DFT results

formula, symmetry, functional, result
AlSb, No. 136, r²SCAN+rVV10, average QTAIM atomic volume of Al 10.5 Å3; average QTAIM atomic volume of Sb 50.8 Å3
FeIr8, No. 139, DFT (r2SCAN), average QTAIM atomic volume of Fe 9.2 Å3; average QTAIM atomic volume of Ir 14.6 Å3
BaSr2Ca, Fm-3m, DFT (r2SCAN), average QTAIM atomic volume of Ba 49.1 Å3; average QTAIM atomic volume of Sr 43.0 Å3; average QTAIM atomic volume of Ca 80.2 Å3
PdPt2Cu2, No. 65, DFT (r2SCAN), average QTAIM atomic volume of Pd 15.4 Å3; average QTAIM atomic volume of Pt 16.9 Å3; average QTAIM atomic volume of Cu 10.5 Å3